{"formula": "magnesium antimonate (MgSb₂O₆)", "sg": "P3̄1m", "xc": "r²SCAN", "volume of the conventional unit cell [Å³]": 105.1, "number of formula units Z": 1, "volume per atom [Å³]": 11.68}
{"formula": "MgCo3O4", "sg": "P3m1", "xc": "rigid-ion Morse (force field)", "volume of the unit cell (Z = 1) [Å³]": 96.00}
{"formula": "β-lanthanum metal", "xc": "r²SCAN", "cell volume V (4 atoms) [Å³]": 147.7, "volume per atom [Å³]": 36.92}
{"formula": "LaPdSn", "sg": "P6̄2m", "xc": "PET-OMat-S (machine-learned potential)", "unit-cell volume [Å³]": 219.1, "number of atoms in the cell": 9}
{"formula": "AlInS₃", "sg": "C2/m", "xc": "MACE-MPA-0+D3(BJ) (machine-learned potential)", "unit cell volume [Å³]": 452.6, "number of atoms in the cell": 20, "volume per atom [Å³]": 22.63}
{"formula": "AgO₂Y₂", "sg": "I4/mmm", "xc": "r²SCAN", "unit cell volume (Z = 2) [Å³]": 181.9, "volume per atom [Å³]": 18.19}
{"formula": "B₂Ga₅N₇", "sg": "R3m", "xc": "PBEsol", "conventional cell volume (hexagonal axes) [Å³]": 412.3, "number of formula units Z": 3}
{"formula": "Al₅Ti", "sg": "Cmmm", "xc": "r²SCAN", "volume of the unit cell (12 atoms) [Å³]": 189.3}